Computed values

triclinic C12H10Cl2HgN2O4 (space group P-1), (001) biaxial strain, ε = -3% by rVV10 -> calculated energy gap 2.00 eV
triclinic C13H10N2O3 (space group P-1) by r²SCAN+rVV10 -> m* of holes at 18° from the a-axis 5.2 m_0, hole mass 18° off the (010) normal 12 m_0
rhombohedral MnO6WZn2 (space group R3) by HSE06 -> maximum absolute site-projected moment within Mn spheres 4.18 Bohr magnetons
tetragonal Cu2InSr5 (space group I4/mcm) by r²SCAN -> plasma frequency 2.02 eV, square root of the mean-square Fermi velocity 3.03 ×10⁵ m/s, ρ0λ product 39.1 ×10⁻¹⁶ Ω m², lowest free-carrier plasma energy 2.01 eV, largest principal plasma frequency 2.04 eV, ρλ product along the best axis 38.9 ×10⁻¹⁶ Ω m²
orthorhombic CrSe3Th (space group Pnma) by r²SCAN -> mh* (∥ a) 1.8 m_0, m*h,∥c 2.6 m_0, effective hole mass parallel to b 4.5 m_0
rhombohedral KPrS2(0001)/tetragonal Bi2O2Te(112) interface by r²SCAN+rVV10 with HSE06 band edges (remark: 4f levels left out) -> valence-band offset (KPrS2 minus Bi2O2Te) -0.56 eV
monoclinic IrTaTi4 (space group C2/m) by r²SCAN (remark: metallic, and in good metals electrons carry most of the heat) -> B/G 2.45, longitudinal sound velocity 5.13 km/s, S-wave velocity VS 2.64 km/s, average elastic wave velocity vm 2.95 km/s, Debye temperature θD 347 K, minimum lattice thermal conductivity κ_min 0.90 W/mK
Sc3CoPt (space group P-1) by r²SCAN -> magnetic moment 0.00 μB per atom
CsYMnS3 (space group Cmcm) by r²SCAN+rVV10 -> formation energy from the elements -1.84 eV per atom
rhombohedral Br6KSbTl2 (space group R3) by HSE06 -> calculated Eg^dir 3.50 eV, calculated energy gap including spin-orbit interaction 3.31 eV, calculated spin-orbit-corrected direct band-gap energy 3.31 eV
orthorhombic AsBaNi (space group Pnma) by r²SCAN+rVV10 -> Ni NQCC (absolute value) 11.4 MHz, highest nuclear quadrupole resonance frequency of nickel 5.97 MHz, Vzz(As) -0.81 ×10²¹ V/m², asymmetry parameter of the electric field gradient at As 0.23, As NQCC (absolute value) 6.10 MHz, highest nuclear quadrupole resonance frequency of arsenic 3.07 MHz
Sc3Hf4TiN8 (space group R-3m) by r²SCAN -> mean atoms-in-molecules (AIM) charge on Sc 1.78 e, mean atoms-in-molecules (AIM) charge on Hf 2.15 e, mean atoms-in-molecules (AIM) charge on Ti 1.75 e, mean atoms-in-molecules (AIM) charge on N -1.96 e
monoclinic BaI4K2 (space group C2/m) by r²SCAN+rVV10 -> VB1–VB2 splitting 0.01 eV
Sc2VAsO8 (space group I-4), +2% uniaxial strain along [001] by DSH -> calculated energy gap 5.39 eV
orthorhombic CaCuO3Sr (space group Imm2) by HSE06, on the structure from r²SCAN+U -> electronic part of the relative permittivity (εel) 4.19
monoclinic C2HoKO6 (space group C2/c) by r²SCAN -> nearest-neighbour bond length d(C–O) 1.26 Å, nearest-neighbour bond length d(Ho–O) 2.26 Å, nearest-neighbour bond length d(K–O) 2.77 Å
triclinic BaCaO4 (space group P-1) by r²SCAN -> average electron effective mass 0.69 m_0
tetragonal InP2Pd7Te2 (space group I4/mmm) by r²SCAN -> mean atoms-in-molecules (AIM) charge on Pd -0.17 e, mean atoms-in-molecules (AIM) charge on In 0.80 e, mean atoms-in-molecules (AIM) charge on P 0.08 e, mean atoms-in-molecules (AIM) charge on Te 0.11 e
trigonal C2Ga2Mn3V (space group P3m1) by PET-OMat-S (machine-learned potential) -> lowest zone-center optical phonon frequency (negative if imaginary) 90.27 cm^-1
monoclinic Ba3Si4Zn2 (space group C2/m) by r²SCAN -> elastic shear modulus 41.6 GPa, Young's modulus (Y) 99.1 GPa, Poisson's ratio (μ) 0.19, mass density 4.61 g/cm^3, modulus of hydrostatic compression 53.1 GPa, A^U 0.09
trigonal Mo3S4Te2 (space group P3m1) by r²SCAN+rVV10 -> imaginary part of the interband dielectric function at 0.5 eV 0.03, imaginary part of the interband dielectric function at 0.75 eV 0.11, imaginary part of the interband dielectric function at 1 eV 2.0, imaginary part of the interband dielectric function at 1.25 eV 4.4, imaginary part of the interband dielectric function at 1.5 eV 6.1, imaginary part of the interband dielectric function at 2 eV 9.0
orthorhombic P3Zn (space group Pmmn) by r²SCAN -> visible light transmission (VLT) through a 10 nm film 69 %, width of the hyperbolic region 1.72 eV, average interband dielectric loss factor ε″ over the 800–2500 nm band 0.23
triclinic BiKO6SrTe (space group P-1) by HSE06 -> calculated energy gap 2.39 eV
Ca3GeBr8 (space group R-3m) by r²SCAN+rVV10 -> mean atoms-in-molecules (AIM) charge on Ca 1.56 e, mean atoms-in-molecules (AIM) charge on Ge 1.01 e, mean atoms-in-molecules (AIM) charge on Br -0.71 e
glassy Si0.65Al0.27Y0.08O1.82 by r²SCAN (remark: a learned potential made the glass) -> E_form -3.024 eV per atom
Cu2Co3O5 (space group P3m1) by r²SCAN+U -> magnetic moment 0.00 μB per atom
monoclinic Cs3PaPb2S6 (space group C2/m) by r²SCAN+rVV10 -> Vzz(Pb) -1.32 ×10²¹ V/m², asymmetry parameter of the electric field gradient at Pb 0.94, Vzz(Pa) 11.3 ×10²¹ V/m², asymmetry parameter of the electric field gradient at Pa 0.23
monoclinic Au6TiZr (space group C2/m), Nb replacing Zr (NbZr), 1 out of 4 by r²SCAN+SOC -> N(E) within ~0.4 eV of EF 0.576 states/eV per atom
orthorhombic CaIrLaZn (space group Amm2), -1.5% uniaxial strain parallel to [001] by HSE06 -> calculated energy gap 0.00 eV
orthorhombic Au3BiSbSn (space group Cmcm) by LDA -> mean atomic volume 22.9 Å3/atom
monoclinic Ag3Br8Fe2 (space group C2/m) by r²SCAN+U+rVV10 -> energy above hull (E_hull) 58 meV/atom, mass density 5.06 g/cm^3
tetragonal Ba2Ga3MgZn4 (space group P-4m2) by r²SCAN -> resistivity × MFP, worst axis 21.3 ×10⁻¹⁶ Ω m², degree of spin polarization of the current 9 %